Computed values

CdZrMg in P4/nmm, tetragonal was studied in r2SCAN+SOC, where its formation energy equals -0.12 eV atom⁻¹. Within MACE-MPA-0 (machine-learned potential), AuPd2Ca3 in P4/mmm, tetragonal is found to have a lowest zone-center optical phonon frequency (negative if imaginary) of 49.55 cm^-1. Ba7P3N in Cmcm was studied in r2SCAN+rVV10, where its net magnetization equals 0.061 T and its spin polarization ratio at the Fermi level equals 65 %. Pd4V3 in P6/mmm, hexagonal was studied in r2SCAN meta-GGA, where its optical absorption per unit volume of a small spherical particle in water between 400 and 700 nm equals 11 μm²/μm³ and its optical absorption per unit volume of a small spherical particle in water between 700 and 1350 nm equals 3.6 μm²/μm³. Within r2SCAN meta-GGA, VCrLi4Te2O12 in P1, triclinic is found to have a distance to the convex hull of 56 meV per atom, a crystal binding energy relative to isolated atoms of 4.54 eV atom⁻¹, a volumetric mass density of 4.96 g/cm³ and a ΔE_f with SOC of -1.875 eV atom⁻¹. Al3FeY in Pnma, orthorhombic was studied in r2SCAN meta-GGA, where its average spin moment m_s per Fe site including the moments it induces equals 1.84 μ_B. CaGeCl4 in C2, monoclinic was studied in r2SCAN+rVV10, where its formation energy equals -1.83 eV atom⁻¹. Within r2SCAN meta-GGA, Sc6Ge2BiSe3 in C2/m, monoclinic is found to have a ⟨V_Bader⟩(Sc) of 11.7 Å³, a ⟨V_Bader⟩(Ge) of 31.5 Å³, a ⟨V_Bader⟩(Bi) of 36.4 Å³ and a ⟨V_Bader⟩(Se) of 31.0 Å³. Within r2SCAN meta-GGA, TaSb2 in I4/mcm is found to have an imaginary part of the interband dielectric function at 0.5 eV of 60, an imaginary part of the interband dielectric function at 0.75 eV of 35, an imaginary part of the interband dielectric function at 1 eV of 22, an imaginary part of the interband dielectric function at 1.25 eV of 13, an imaginary part of the interband dielectric function at 1.5 eV of 17 and an imaginary part of the interband dielectric function at 2 eV of 24. The (010) surface of Y4AuTe3 in Cmmm (ending in Y over 2 Te and, on the other side, ending in Y2AuTe over Y) was studied in r2SCAN+rVV10, where its surface energy averaged over both terminations equals 0.75 J/m^2 and its mean tensile surface stress averaged over in-plane directions equals 1.2 N/m. Within r2SCAN+rVV10, HfCl4 in P2/c, monoclinic (at 300 K) is found to have a cubic force at classical thermal amplitudes (% of harmonic) of 19, a percentage of the inverse lifetime of heat-carrying phonons due to four-phonon collisions of 20 and an off-diagonal contribution to lattice thermal conductivity in percent of 12. Within DFT (PBEsol), PtIrTiMg in I-4m2, tetragonal is found to have a volume per atom of 14.8 A^3/atom. Within OFR2, ordered Si0.5Sn0.5 in R-3m, rhombohedral is found to have a D(E) averaged from about 0.2 eV below to about 0.2 eV above E_F of 0.212 states/eV per atom and an average Fermi velocity of 4.443 10⁵ m/s. Within r2SCAN meta-GGA, CdCu2GeSe2S2 in Fmm2, orthorhombic (remark: signs depend on the cell's orientation) is found to have a piezoelectric charge coefficient d15 of -3.4 pC/N, a piezoelectric charge coefficient d24 of 6.2 pC/N, a piezoelectric charge coefficient d31 of -1.6 pC/N, a piezoelectric charge coefficient d32 of 1.2 pC/N and a piezoelectric charge coefficient d33 of 1.9 pC/N. Within r2SCAN meta-GGA, PdCrZr2 in P4/mmm, tetragonal is found to have a CIELAB lightness of 80, a CIELAB a* of -3, a b* (CIELAB color) of 8 and a metric chroma C*_ab of 9. Within HSE06+SOC, electron carriers in ZnHg2Te3 in Cc, monoclinic is found to have a Seebeck coefficient (1e+18 cm⁻³ doping, 900 K) of -193 uV/K and a Seebeck coefficient (1e+19 cm⁻³ doping, 900 K) of -114 uV/K.